DFT results

alpha-Al4SiC4; MS2; conventional cell volume (18 atoms): 202.1 Å³
2H delafossite CuAlO2; r2SCAN; conventional cell volume (8 atoms): 79.17 Å³